Simulation summary

compound & space group & case & method & calculated bandgap [eV] & measured \\
\hline
BaTeF & C2/m & - & HSE06 hybrid DFT & 2.24 & - \\
V$_{6}$CoGa & Pm-3, #200 & - & r2SCAN meta-GGA & 0.00 & - \\
Ra$_{2}$BiO$_{4}$ & I4/mmm, #139 & - & r2SCAN meta-GGA & 0.00 & - \\
W$_{3}$V & Cmmm, #65 & - & r2SCAN meta-GGA & 0.00 & - \\
beta-zirconium molybdate & - & - & HSE06 hybrid DFT & 4.40 & - \\
2H-vanadium disulfide & P6$_{3}$/mmc, #194 & - & HSE06 hybrid DFT & 0.64 & - \\
PdPtIn2 & Fm-3m & on the lattice of PdNiIn2 & DFT-LDA & 0.00 & - \\
Pd$_{5}$PtGe$_{3}$ & Amm2, #38 & - & HISS & 0.00 & - \\
TiAl$_{2}$ & P6/mmm, #191 & - & r2SCAN meta-GGA & 0.00 & - \\
Ca$_{2}$TiO$_{4}$ & Pbca, #61 & - & HSE06 hybrid DFT & 3.96 & - \\
Cs2TlCd2Cl7 & I4/mmm & - & HSE06 hybrid DFT & 3.91 & - \\
CsAgPtF$_{6}$ & P312, #149 & on the lattice of RbAgPtF6 & TASK & 2.48 & - \\
Ba2NiReO6 & Fm-3m & - & HSE06 hybrid DFT & 1.32 & - \\
Ba3ScU2O9 & Cm & - & HSE06 hybrid DFT & 2.07 & - \\
C$_{13}$H$_{12}$ClN$_{3}$O$_{3}$ & Cc, #9 & - & HSE06 hybrid DFT & 3.30 & - \\
AgAlGeSe$_{4}$ & I-4, #82 & - & HSE06 hybrid DFT & 2.46 & AgAlGeSe4 (phase not stated): band gap 2.02 eV \\